First-principles data

## Ga3AlSb4 [P-43m], antisite Sb on the Ga sublattice
r2SCAN+rVV10 with HSE06 band edges results
remark: further charges may be stable
E(+2/+1) - E_VBM: 0.32 eV
E_CBM - E(+2/+1): 0.74 eV
E(+1/0) - E_VBM: 0.89 eV
E_CBM - E(+1/0): 0.18 eV

## Hg2CdZnS4 [I-42m], Al substitutional on Zn
r2SCAN with HSE06 band edges results
E(+1/0) - E_VBM: 1.36 eV
E_CBM - E(+1/0): 0.01 eV

## CdZnO2 [Pna2_1], Li substitutional on Zn
r2SCAN with HSE06 band edges results
remark: further charges may be stable
E(+1/-1) - E_VBM: 0.20 eV
E_CBM - E(+1/-1): 1.40 eV

## Zn4V2O9 [P2_1], Cl substitutional on O, Wyckoff position 2a (0.01, 0.18, 0.08)
HSE results
E(+1/0) - E_VBM: 2.51 eV
E_CBM - E(+1/0): 1.48 eV